Task: estimate the r²SCAN result for NiAu3As8 (No. 148).
Answer: average Bader charge of Ni 0.14 e, average Bader charge of Au -0.25 e and average Bader charge of As 0.08 e

Task: estimate the r2SCAN+rVV10 result for Cs2Rb3NpS6 (No. 12).
Answer: average Bader charge of Cs 0.78 e, average Bader charge of Rb 0.81 e, average Bader charge of Np 2.02 e and average Bader charge of S -1.01 e

Task: estimate the r²SCAN result for MnRh4Zn2Sn (No. 123).
Answer: average Bader charge of Mn 0.88 e, average Bader charge of Rh -0.65 e, average Bader charge of Zn 0.45 e and average Bader charge of Sn 0.81 e

Q: What does r2SCAN+rVV10 give for Cs(NH3)2NH2 (No. 20)?
A: The average Bader charge of Cs is 0.85 e, the average Bader charge of N is -1.24 e and the average Bader charge of H is 0.36 e.